Calculations on TlAuAs2 (space group C2/m) with GGA-PBEsol yield a magnetic moment of 0.00 μB/formula unit.
Calculations on Sn3Zr5N (space group P63/mcm) with r2SCAN meta-GGA yield a total moment μ_tot of 0.00 μB per formula unit.
With GGA-PBE, we obtain for OsMgSi (space group P4/nmm) a total magnetic moment per formula unit of 0.00 μB.
Calculations on NiBaCsO3 (space group Cmce) with r2SCAN meta-GGA yield a total magnetic moment per formula unit of 0.00 μB.
With r2SCAN meta-GGA, we obtain for Ti2Zn2N (space group P-3m1) a total spin moment per formula unit of 0.00 μB.
Calculations on YGe3N5 (space group P21/c) with r2SCAN meta-GGA yield a net moment m per formula unit of 0.00 Bohr magnetons.
Calculations on Ir3Co5P4 (space group P-43m) with GGA-PBE yield a magnetic moment of 0.00 μB/formula unit.
With GGA-PBEsol, we obtain for NiCoCl6 (space group P-31m) (remark: another spin order may be lower) a total spin moment of 1.00 μB per formula unit.
Calculations on TlSe-type GaInSe2 (space group I4/mcm) with r2SCAN meta-GGA yield a total moment μ_tot of 0.00 μB per formula unit.
With rev-vdW-DF2, we obtain for Li3SnGe2 (space group Cmmm) a magnetic moment of 0.00 μB per formula unit.
Calculations on TiCaCl6 (space group P321) with r²SCAN+U+rVV10 yield a total magnetic moment of 0.00 μB/formula unit.
Calculations on Fe2SiO4 olivine with DFT-LDA (remark: in its own antiferromagnetic order) yield a magnetic moment of 0.00 μB per formula unit.
With r²SCAN+U, we obtain for WVYLiO6 (space group P21) a magnetic moment per formula unit of 0.00 μB.
Calculations on Cs2UBr2F4 (space group Immm) with r²SCAN+U yield a magnetic moment of 2.00 μB per formula unit.
With r²SCAN+rVV10, we obtain for Gd2AsCl2 (space group P-3m1) a net moment of 0.00 μB/formula unit.
Calculations on TaMn2B4 (space group Immm) with r2SCAN meta-GGA yield a net magnetic moment of 4.64 μB per formula unit.